formula	space group	functional	result
inverse Heusler Fe2CoAl	-	r²SCAN	conventional cell volume 186.6 Å³; number of atoms in the cell 16
hexagonal Sc4GaC2Pb	P-6m2	PET-OMat-S (machine-learned potential)	unit cell volume 146.1 Å³; number of formula units Z 1; volume per atom 18.26 Å³